Simulation summary

Task: estimate the r²SCAN result for S at infinite dilution in Fe2CoGe in F-43m (remark: it replaces Ge).
Answer: enthalpy of solution at saturation 2.02 eV and relaxation volume ΔV_rel -2.3 Å³ per solute atom

Q: What does r2SCAN+rVV10 give for FeInIrS5 in C2/m?
A: The average volume per atom is 20.0 Å3/atom.

Q: What does HSE give for NiTi3V2(PO4)6 in R3?
A: The calculated smallest direct gap is 1.75 eV.

Q: What does HSE give for the (100) surface of Rb2Se5 in P212121 (outermost layer half a plane of Se, subsurface Rb, from the bulk band edges)?
A: The surface electron affinity χ is 3.29 eV.